Calculated properties

Al$_{2}$GaP$_{3}$ in #146 was studied in HSE06, where its unit cell volume (hexagonal axes, Z = 6) equals 737.9 Å³ and its volume per atom equals 20.50 Å³.
Within HISS, Mg$_{2}$Pb$_{2}$Sr in #139 is found to have a volume of the conventional unit cell (Z = 2) of 307.1 Å³.
Within PET-OMat-S (machine-learned potential), L12 Ni3Co in Pm-3m is found to have a conventional cell volume of 43.15 Å³, a number of formula units Z of 1 and a volume per atom of 10.79 Å³.
Within r2SCAN, CoPd$_{9}$V$_{2}$ in #123 is found to have a cell volume V (12 atoms) of 173.6 Å³.
AgAu$_{2}$Cu$_{3}$In$_{3}$Y$_{3}$ in #44 was studied in HSE12s, where its volume of the conventional unit cell equals 477.9 Å³, its number of atoms in the cell equals 24 and its volume per atom equals 19.91 Å³.
aurostibite (AuSb$_{2}$) was studied in r2SCAN, where its unit-cell volume (12 atoms) equals 305.8 Å³.
Within r²SCAN+rVV10, GePd$_{2}$Se$_{2}$Si in #7 is found to have a conventional cell volume of 217.2 Å³ and a number of formula units Z of 2.
SnTiNb2S8 in Cm was studied in rVV10, where its unit cell volume (Z = 2) equals 500.1 Å³.
Within SevenNet-l3i5 (machine-learned potential), CGaNi$_{3}$ in #221 is found to have a volume of the unit cell of 53.71 Å³ and a number of formula units Z of 1.
CsI$_{2}$O$_{6}$Rb in #6 was studied in HSE06, where its unit cell volume equals 200.9 Å³ and its number of formula units Z equals 1.
Within PET-OMAD-S (machine-learned potential), AgCd2GaTe4 in I-42m is found to have a cell volume of 513.4 Å³, a number of formula units Z of 2 and a volume per atom of 32.09 Å³.
AuAgSn2 in Imm2 was studied in PET-OMat-S (machine-learned potential), where its unit cell volume equals 384.0 Å³ and its number of formula units Z equals 4.